First-principles data

According to HSE06, cubic GeS4Sc2 (space group Fd-3m, no. 227) has a unit-cell volume (56 atoms) of 1270 Å³.